Simulation summary

[PBE+D3(BJ)] rhombohedral WSSe (R3m): unit cell volume (hexagonal axes, Z = 3) = 167.2 Å³
[r2SCAN meta-GGA] rhombohedral RuInF6 (R-3m) (remark: not the ground state): volume of the conventional unit cell (hexagonal axes) = 365.9 Å³, number of formula units Z = 3, volume per atom = 15.25 Å³
[DFT (PBE)] tetragonal InAlSb2 (P-4m2): cell volume = 131.4 Å³, number of formula units Z = 1
[r2SCAN meta-GGA] orthorhombic Ta4B3 (Cmcm): conventional cell volume (28 atoms) = 342.4 Å³